According to r2SCAN with spin–orbit coupling, CB electrons in Ca4 F5 N1 (Immm, no. 71) has a thermoelectric power (TEP) at 900 K with doping of 1e+18 per cubic centimetre of -563 μV K⁻¹, a thermoelectric power (TEP) at 900 K with doping of 1e+19 per cubic centimetre of -366 μV K⁻¹ and a thermoelectric power (TEP) at 900 K with doping of 1e+20 per cubic centimetre of -180 μV K⁻¹.
According to r2SCAN with spin–orbit coupling, electrons in CuCd2GaSe4 (I-42m) (remark: The undoped crystal's own electrons and holes change the coefficient by 10 μV/K or more up to 10¹⁸ per cm³ at 900 K, and the second set's often at heavier doping and lower temperature too. Those values hang on the gap, and on giving electrons and holes the same relaxation time. r2SCAN usually makes a gap too narrow. HSE06 gives these bands a gap of 1.29 eV) has a thermoelectric power (TEP) at 900 K with doping of 1e+18 per cubic centimetre of -264 μV K⁻¹ and a thermoelectric power (TEP) at 900 K with doping of 1e+19 per cubic centimetre of -162 μV K⁻¹.